compound & space group & theory & result \\
\hline
PbCd$_{4}$Te$_{5}$ & C2/m, monoclinic & r²SCAN & unit cell volume (Z = 2) 586.1 Å³; volume per atom 29.31 Å³ \\
Ni$_{3}$Ag & Pmm2, orthorhombic & PET-OMat-S (machine-learned potential) & volume of the unit cell 50.23 Å³; number of atoms in the cell 4 \\